Simulation summary

| formula | symmetry | method | remark | enthalpy of formation [eV atom⁻¹] |
|---|---|---|---|---|
| Co3NiN | Pm-3m, #221 | r2SCAN meta-GGA | - | 0.08 |
| RuCo5 | P-62m, #189 | r2SCAN+rVV10 | doubtful | 0.10 |
| MgBeSn2P4 | I-4, #82 | r2SCAN meta-GGA | - | -0.33 |
| GeRu2O7 | P-1, #2 | r2SCAN+rVV10 | - | -1.21 |